DFT results

With DFT (r2SCAN), we obtain for YHf5 (space group P-62m, hexagonal) a plasma frequency of 3.21 eV, a √⟨v_F²⟩ of 3.70 ×10⁵ m/s, a ρ·λ of 19.4 ×10⁻¹⁶ Ω m², a min. plasma freq. of 2.76 eV, a ħω_p (max) of 3.42 eV and a ρλ along the most favorable axis of 18.2 ×10⁻¹⁶ Ω m².

With DFT (r2SCAN), we obtain for Nb3S4 (space group P63/m, hexagonal) (remark: without LO-TO splitting) an ω_max(Γ) of 405 cm^-1.

Calculations on Rb3CuS2 (space group R-3c, rhombohedral) with r2SCAN + SOC yield an electronic band gap at the r2SCAN+SOC level of 2.30 eV.

Calculations on Ag3AuTeSe (space group R3, rhombohedral) (+1.6% isotropic strain within the (0001) plane) with hybrid DFT (HSE06) yield a softest optical mode frequency at q = 0 (negative if unstable) of 40.15 cm^-1.

Calculations on alpha-Na2UO4 with DFT (r2SCAN) yield a mean force-constant self-term for Na of 50 N/m, a mean force-constant self-term for U of 693 N/m and a mean force-constant self-term for O of 169 N/m.

With r2SCAN+rVV10, we obtain for I41md NbP(001) on Fm-3m TaN(100), fit 2 a shortest distance across the interface of 2.08 Å.

With r2SCAN+rVV10, we obtain for Ba2SeCl2 (space group P-3m1) a cell volume per atom of 34 Å³ per atom.

Calculations on LiBeN (space group P21/c, monoclinic) with DFT (r2SCAN) yield a nearest-neighbour bond length d(Be–N) of 1.62 Å and a nearest-neighbour bond length d(Li–N) of 2.07 Å.

Calculations on RbCaCeBr6 (space group P-31c) with r2SCAN+U yield a Vzz(Rb) of -0.31 ×10²¹ V/m², a Rb quadrupolar asymmetry parameter ηQ of 0.00, an absolute value of eQV_zz/h at the rubidium nucleus of 0.993 MHz, a frequency of the uppermost Rb NQR line of 0.497 MHz, a Vzz(Ca) of 0.009 ×10²¹ V/m² and a Ca quadrupolar asymmetry parameter ηQ of 0.00.

With hybrid DFT (HSE06), we obtain for the Nb 3d5/2 photoelectron line of Sr5Nb4O15 (space group P-3c1, trigonal) a core-level binding energy referenced to the VBM of 202.79 eV.

In the lab, K2EuSiSe5 (P21/c) shows a band gap of 2.0 eV (monoclinic). Calculations on K2EuSiSe5 (space group P21/c, monoclinic) with hybrid DFT (HSE06) yield a computed bandgap energy of 1.9 eV.

With r2SCAN+rVV10, we obtain for amorphous 60Al2O3–24HfO2–16SrO (mol%) (remark: a learned potential made the glass) a harmonic specific heat at 100 K of 0.182 J/(g K), a harmonic specific heat at 150 K of 0.295 J/(g K), a harmonic specific heat at 200 K of 0.393 J/(g K), a harmonic specific heat at 250 K of 0.472 J/(g K), a harmonic specific heat at 300 K of 0.534 J/(g K) and a harmonic specific heat at 400 K of 0.618 J/(g K).

Calculations on Ti2CoAl5 (space group C2/m, monoclinic) with PET-OMat-S (machine-learned potential) yield a Voigt–Reuss–Hill shear modulus of 50.55 GPa, a Hill Young's modulus EH of 130.7 GPa, a Poisson's ratio (Hill) of 0.293, a longitudinal wave velocity of the polycrystalline aggregate of 6.623 km/s, a transverse wave speed cT in a polycrystalline solid of 3.585 km/s and a Debye temperature from elastic constants of 480.0 K.

Calculations on holes in wurtzite BP (space group P63mc) with HSE06 + SOC yield a S at carrier concentration 1e+18 cm⁻³ and T = 300 K of 433 μV K⁻¹, a S at carrier concentration 1e+19 cm⁻³ and T = 300 K of 244 μV K⁻¹ and a S at carrier concentration 1e+20 cm⁻³ and T = 300 K of 90 μV K⁻¹.

Calculations on BaSr4Zn2HfN6 (space group P4/nmm) with DFT (PBEsol) yield a bulk modulus K of 79 GPa.

Calculations on Pd4Au5 (space group I4/mmm, tetragonal) with DFT (r2SCAN) yield a calculated density of 15.93 g/cm3, an energy relative to competing phases of 9 meV/atom, a cohesion energy of 3.80 eV/atom and a D(EF) of 0.41 per eV per atom.

Calculations on Na2MnInS4 (space group P2/m) with DFT (r2SCAN) yield a computed bandgap energy of 0.0 eV.

With DFT (PBEsol), we obtain for Rb2SeBr4 (space group I4/mmm, tetragonal) a softest optical mode frequency at q = 0 (negative if unstable) of 25.92 cm^-1.

Calculations on Fe4Zn5 (space group I4/mmm, tetragonal) with DFT (r2SCAN) (remark: metallic, and in good metals electrons carry most of the heat) yield an electronic thermal conductivity at 300 K from the Wiedemann–Franz law (PBEsol) of 67 W m⁻¹ K⁻¹, a B/G of 2.53, a P-wave velocity VP of 4.93 km/s, a shear wave velocity of 2.51 km/s, an average speed of sound of 2.81 km/s, a Debye characteristic temperature of 358 K and a minimum lattice thermal conductivity κ_min of 1.0 W m⁻¹ K⁻¹.

Calculations on C24H30CdN4O10S2 (space group C2) with r2SCAN+rVV10 yield an effective hole mass parallel to b of 11 mₑ, an effective hole mass along a direction tilted 4° from the normal to the a–b plane of 19 mₑ and an effective hole mass along a direction 4° from the a axis of 44 mₑ.

With DFT (r2SCAN), we obtain for Cs2PbF6 (space group P-3m1, trigonal) (under an applied pressure of 6 GPa) a computed minimum direct band gap of 4.582 eV.

Calculations on NiHfCl6 (space group P-31c, trigonal) with r2SCAN+U+rVV10 yield a Ni root mean square displacement (1D RMSD) at 0 K of 0.049 Å, a Hf root mean square displacement (1D RMSD) at 0 K of 0.037 Å and a Cl root mean square displacement (1D RMSD) at 0 K of 0.058 Å.

With r2SCAN+rVV10, we obtain for C6H8FeN10O2S2 (space group C2/c) a bandwidth of hyperbolic dispersion of 0.47 eV and a ⟨ε2^inter⟩ (800–2500 nm) of 0.16.

Calculations on GaSiPS (space group P3m1, trigonal) with r2SCAN+rVV10 and r2SCAN yield a wavenumber ν̃ of the most intense IR line of 299 cm^-1, an infrared intensity IIR of the strongest IR-active phonon of 474 km/mol, a total IR intensity of 871 km/mol and a largest ωLO among the polar modes of 495 cm^-1.

With DFT (r2SCAN), we obtain for BaSrSi4O4N4 (space group P1, triclinic) a shear modulus μ of 52.6 GPa, a Young's modulus of elasticity of 134 GPa, a Poisson's ratio of 0.28, a calculated density of 4.05 g/cm3, a bulk modulus B of 92.4 GPa and a universal anisotropic index of 3.4.

Calculations on Tl2ZnSnS4 (space group I-42m, tetragonal) with DFT (r2SCAN) yield a cell volume per atom of 25 Å³ per atom.

With PBE0, we obtain for a defect pair of oxygen-site fluorine and hydrogen in an interstitial position (F_O–H_i) in alpha-quartz SiO2 (space group P3221, trigonal) an association energy (energy released on pairing) for F_O (q = +1) + H_i (q = +1) ⇌ (F_O–H_i) (q = +2) of -0.65 eV, an association energy (energy released on pairing) for F_O (q = +1) + H_i (q = -1) ⇌ (F_O–H_i) (q = 0) of 3.65 eV and an association energy (energy released on pairing) for F_O (q = -1) + H_i (q = -1) ⇌ (F_O–H_i) (q = -2) of -0.55 eV.

Calculations on Dy2CdGe2 (space group P4/mbm) with r2SCAN + SOC (remark: The undoped crystal's own electrons and holes change the coefficient by 10 μV/K or more up to 10²¹ per cm³ at 300 K, up to 10²¹ at 600 K and up to 10²¹ at 900 K, and the second set's often at heavier doping and lower temperature too. Those values hang on the overlap, and on giving electrons and holes the same relaxation time. r2SCAN can close a real gap. In the DFT code and without spin-orbit coupling, HSE06 gives these bands no gap) yield an undoped conductivity σ along lattice vector a divided by scattering time τ at 300 K of 150 ×10¹⁸ per Ω m s, an undoped conductivity σ along lattice vector a divided by scattering time τ at 600 K of 150 ×10¹⁸ per Ω m s, an undoped conductivity σ along lattice vector a divided by scattering time τ at 900 K of 150 ×10¹⁸ per Ω m s, an undoped electrical conductivity over relaxation time along the c axis at 300 K of 230 ×10¹⁸ per Ω m s, an undoped electrical conductivity over relaxation time along the c axis at 600 K of 230 ×10¹⁸ per Ω m s and an undoped electrical conductivity over relaxation time along the c axis at 900 K of 230 ×10¹⁸ per Ω m s.

With DFT (r2SCAN), we obtain for Pb2HIO6 (space group P1, triclinic) an average Bader volume of Pb of 21.9 Å3, an average Bader volume of H of 2.1 Å3, an average Bader volume of I of 8.6 Å3 and an average Bader volume of O of 14.7 Å3.

With hybrid DFT (HSE06), we obtain for TlInF6 (space group R-3) (remark: doubtful: it relaxed to a cell whose proportions differ from the given one's by over 8%) a computed minimum direct band gap of 4.562 eV and a hole effective mass (harmonic mean over directions) of 1.307 mₑ.

Calculations on CrMn2C (space group P21/m, monoclinic) with DFT (r2SCAN) yield a ρλ along the worst axis of 53.6 ×10⁻¹⁶ Ω m².

With HSEsol, we obtain for Rh2NiAl (space group P4/mmm) a softest optical mode frequency at q = 0 (negative if unstable) of 144.6 cm^-1.